First-principles data

Sn2Si2CGe3 (space group Amm2), -1.5% axial strain in the [001] direction | r²SCAN (remark: without LO-TO splitting) | highest-frequency Γ mode without LO–TO splitting: 531 cm^-1
Mg4RhPd2Au (space group R-3m), -2% uniaxial strain along [0001] | PBEsol (remark: without LO-TO splitting) | highest-frequency Γ mode without LO–TO splitting: 317 cm^-1
InKSTe (space group Cc), constrained to the AgInSTe lattice | r²SCAN (remark: without LO-TO splitting) | highest-frequency Γ mode without LO–TO splitting: 355 cm^-1
cesium tetraiodomercurate (space group P21/m) | r2SCAN+rVV10 (remark: without LO-TO splitting) | highest-frequency Γ mode without LO–TO splitting: 135 cm^-1